{"compound": "In31GaN32", "space_group": "Pm-3m, cubic", "method": "r2SCANh", "unit cell volume (64 atoms) [Å³]": 792.3, "volume per atom [Å³]": 12.38}
{"compound": "MgHf3C", "space_group": "Pm-3m, cubic", "method": "LDA", "unit cell volume (Z = 1) [Å³]": 88.51, "volume per atom [Å³]": 17.70}
{"compound": "NbP2Se7", "space_group": "Pbam, orthorhombic", "method": "r2SCAN+rVV10", "volume of the conventional unit cell (40 atoms) [Å³]": 1054}
{"compound": "NiAs-type scandium monotelluride", "method": "vdW-DF3-opt1", "conventional cell volume (Z = 2) [Å³]": 99.37}
{"compound": "KTi2CP", "space_group": "P4mm", "method": "MACE-MPA-0 (machine-learned potential)", "unit-cell volume [Å³]": 107.5, "number of formula units Z": 1, "volume per atom [Å³]": 21.50}
{"compound": "BiGaO3", "space_group": "Cm, monoclinic", "method": "r2SCAN+D4", "cell volume (Z = 2) [Å³]": 128.3}
{"compound": "elemental sulfur", "space_group": "Pa-3, cubic", "method": "r2SCAN+D4", "unit cell volume [Å³]": 595.7, "number of atoms in the cell": 24}
{"compound": "HfTi2NbSi8", "space_group": "Amm2, orthorhombic", "method": "PBEsol", "unit cell volume (24 atoms) [Å³]": 350.0}
{"compound": "Rh3PtAl4", "space_group": "Pmmm, orthorhombic", "method": "PET-OMat-S (machine-learned potential)", "unit cell volume (8 atoms) [Å³]": 110.7}
{"compound": "Na4TiS4", "space_group": "Pnma", "method": "r2SCAN+rVV10", "cell volume V (36 atoms) [Å³]": 809.6, "volume per atom [Å³]": 22.49}
{"compound": "ordered Sn0.75Ge0.25Te", "space_group": "Pmmm, orthorhombic", "method": "PBEsol", "volume of the conventional unit cell [Å³]": 236.6, "number of atoms in the cell": 8}
{"compound": "CdCrPuO6", "space_group": "P-31c, trigonal", "method": "r2SCAN+U", "unit cell volume (18 atoms) [Å³]": 228.1}
{"compound": "KF", "space_group": "Fm-3m", "method": "PBEsol", "unit cell volume [Å³]": 149.1, "number of atoms in the cell": 8}
{"compound": "NaAlGe", "space_group": "F-43m, cubic", "method": "LDA", "unit cell volume (Z = 4) [Å³]": 241.9}
{"compound": "Ti2MnFePd2Al2", "space_group": "P-4m2, tetragonal", "method": "LDA", "unit cell volume [Å³]": 103.9, "number of formula units Z": 1}
{"compound": "KNa2TlBrCl3", "space_group": "Pm, monoclinic", "method": "HSE03", "volume of the conventional unit cell [Å³]": 230.4, "number of atoms in the cell": 8}
{"compound": "Cd3MnSe4", "space_group": "R3m", "method": "PET-OMat-S (machine-learned potential)", "remark": "not the ground state", "unit cell volume (hexagonal axes) [Å³]": 691.5, "number of formula units Z": 3, "volume per atom [Å³]": 28.81}
{"compound": "Ba2ZnB6O12", "space_group": "R-3, rhombohedral", "method": "PBE", "conventional cell volume (hexagonal axes, Z = 3) [Å³]": 758.2, "volume per atom [Å³]": 12.04}
{"compound": "Ga2Al2N3As", "space_group": "Cm, monoclinic", "method": "PET-OMAD-S (machine-learned potential)", "unit cell volume (Z = 2) [Å³]": 215.2}
{"compound": "TiRuSi", "space_group": "P-62m", "method": "PET-MAD-S 1.6 (machine-learned potential)", "cell volume V [Å³]": 127.6, "number of atoms in the cell": 9}
{"compound": "Co2AgCu", "space_group": "Cm", "method": "PBEsol", "conventional cell volume [Å³]": 393.1, "number of formula units Z": 8}
{"compound": "Sn2SSe2Te", "space_group": "P3m1, trigonal", "method": "rev-vdW-DF2", "unit cell volume [Å³]": 160.0, "number of formula units Z": 1, "volume per atom [Å³]": 26.66}
{"compound": "Cu2HfTe3", "space_group": "C2/m", "method": "r2SCAN", "unit cell volume (Z = 4) [Å³]": 601.0, "volume per atom [Å³]": 25.04}
{"compound": "VSbO5", "space_group": "C2/c, monoclinic", "method": "r2SCAN+U", "cell volume (Z = 4) [Å³]": 402.9, "volume per atom [Å³]": 14.39}